Ge₅Si in #44 by AM05 (remark: doubtful: it includes the strain energy of another functional's geometry) => ΔHf 0.02 eV/atom
SnCuO₂ in #99, two-dimensional crystal, 1 layer by PBE+D3 => energy of cleavage 0.42 J/m^2
PdPbF₆ in #148 by r2SCAN+rVV10 => net magnetic moment μ 0.00 μ_B/atom
Be3BN3 in P63 by DFT (r2SCAN) => crystallographic density Dx 2.68 g cm⁻³, energy relative to competing phases 210 meV atom⁻¹, cohesive energy Ec 5.62 eV/atom
W₂SnBa₄O₁₂ in #166 by DFT (PBEsol) => high-frequency relative permittivity 4.80, frequency of the lowest-lying optic mode at the zone centre 82 cm⁻¹, highest Γ-point phonon frequency including LO–TO splitting 857 cm⁻¹, mean polar phonon frequency 124 cm⁻¹
strontium pyroniobate in #46 by DFT (r2SCAN) => ΔHf -3.17 eV/atom
GeSi in Pmma, temperature: 300 by Boltzmann equation in PET-MAD, on a structure that the potential relaxed and DFT didn't => coherence (tunnelling) conductivity normalised to total κL at 300 K (BTE, MLIP force constants) 0.0 %, MLIP-BTE ratio of four-phonon to total scattering for heat-conducting modes at T = 300 K 6 %, phonon MFP at 50% of cumulative κL at 300 K from the Boltzmann transport equation with an MLIP 353.5 nm
chalcopyrite cadmium silicon diarsenide by DD-RSH-CAM with spin-orbit coupling => computed Eg^dir − Eg (DD-RSH-CAM) 0.00 eV